Computed values

1. Pnma BiF3(010) on F-43m GaN(100): r2SCAN+rVV10 work of separation 2.85 J/m², shortest distance across 1.89 Å, interface dipole -1.45 eV
2. ZnSc4Se3 (Cmmm): DFT (r2SCAN) reflectance (450 nm) 35 %, reflectance (550 nm) 39 %, reflectance (633 nm) 44 %, reflectance (650 nm) 45 %
3. HfTaPt6 (P63/mmc): DFT (PBEsol) net moment 0.00 μB/atom
4. tetragonal Li$_2$LaAlO$_4$ (I$\bar{4}$2m, #121), Zn replacing Li, sublattice concentration 1/8: hybrid DFT (HSE06) (remark: doubtful: the cells may be in different spin or electronic states, so their differences needn't come from the stated change) theoretical widest gap near the Fermi level 5.036 eV
5. rhombohedral BiRhO$_3$ (R3c, #161): DFT (r2SCAN) bulk over shear modulus 2.50, longitudinal sound speed 4.82 km/s, transverse sound speed 2.46 km/s, mean sound speed 2.76 km/s, Debye temperature 355 K, minimum lattice thermal conductivity 1.0 W/(m K)
6. orthorhombic SrPtO$_3$ (Cmcm, #63): DFT (LDA) mean electron mass 1.23 m_e
7. monoclinic Tl$_3$La$_2$PuS$_6$ (C2/m, #12): r2SCAN+rVV10 shifted to the HSE06 gap refractive index at 589 nm (nearly perpendicular to the ab plane) 2.48, refractive index at 589 nm (at 5° from b) 2.52, refractive index at 589 nm (at 7° from a) 2.53
8. trigonal Ga$_3$N$_2$P(10$\bar{1}$0) surface (P31m, #157), 5.1 Å thick: GAM surface ionization energy 5.48 eV
9. tetragonal ScNi$_2$RuB (P4/mmm, #123): DFT (r2SCAN) plasma frequency 1.51 eV, rms Fermi velocity 3.06 ×10⁵ m/s, resistivity times mean free path 78.4 ×10⁻¹⁶ Ω m², lowest plasma frequency 1.34 eV, highest plasma frequency 1.81 eV, resistivity times mean free path along best axis 61.9 ×10⁻¹⁶ Ω m²
10. monoclinic V$_2$(PO$_4$)$_3$ (P2$_1$/c, #14): r2SCAN+U shifted to the HSE06 gap refractive index at 589 nm (at 14° from c) 2.45, refractive index at 589 nm (along b) 2.53, refractive index at 589 nm (at 21° from a) 2.65
11. Ti2Ag (I4/mmm): DFT (r2SCAN) elastic constant (C11) 210 GPa, elastic constant (C12) 42.0 GPa, elastic constant (C13) 109 GPa, elastic constant (C33) 149 GPa, elastic constant (C44) 80.4 GPa, elastic constant (C66) 28.5 GPa
12. orthorhombic Ag$_3$Cd$_4$ (Immm, #71): DFT (r2SCAN) states at the Fermi level 0.24 per eV per atom
13. rhombohedral Sc$_2$VTe$_5$ (R$\bar{3}$m, #166): r2SCAN+rVV10 (remark: the magnetic order is undecided) largest atomic moment 1.78 μB, magnetisation 0.06 T, size of the spin polarisation at Fermi level 39 %, lead of parallel spins over the best other order 0.0 meV per magnetic atom
14. tetragonal Mg$_3$Zn$_2$In(1 1 0) surface (P4/mmm, #123), 6.9 Å thick: DFT (r2SCAN) mean distance to the nearest neighbour 2.858 Å, distance between the film's outermost nuclei 4.944 Å, shortest distance between two atoms 2.732 Å
15. tetragonal LaMgRhSn$_2$ (P4/nmm, #129): DFT (r2SCAN) states at Fermi level with spin-orbit coupling 0.41 per eV per atom
16. Mg30FeNbO32 (P4/mmm): r2SCAN+U distance to the next valence band of its spin 0.00 eV